{"formula": "C17H14ClCuN5O2", "sg": "No. 2", "xc": "r2SCAN+rVV10", "energy above hull [meV/atom]": 237, "cohesive energy [eV/atom]": 5.09, "density [g/cm³]": 1.74}
{"formula": "Pb2ZrTiO6", "sg": "No. 8", "case": "n-type carriers", "xc": "r2SCAN + SOC", "Seebeck coefficient at 300 K (doping 1e+18 per cm³) [μV/K]": -510, "Seebeck coefficient at 300 K (doping 1e+19 per cm³) [μV/K]": -317, "Seebeck coefficient at 300 K (doping 1e+20 per cm³) [μV/K]": -156, "Seebeck coefficient at 300 K (doping 1e+21 per cm³) [μV/K]": -70}